Computed values

Q: What does HSE06 + SOC give for CuGeAsS in R3m, no. 160?
A: The electron effective mass along the lightest direction is 0.079 m₀, the conduction-band effective mass along the heaviest axis is 0.18 m₀, the electron density-of-states effective mass is 0.098 m₀, the conduction-band effective DOS at 300 K is 7.7e+17 cm^-3, the effective mass of holes is 0.46 m₀ and the smallest eigenvalue of the hole effective mass tensor is 0.36 m₀.